Task: estimate the DFT-r2SCAN result for Na (P63/mmc).
Answer: Debye temperature ΘD from the average sound velocity 169.2 K
As measured, it has a Debye temperature of 159 K (hcp, calorimetric, low-temperature limit).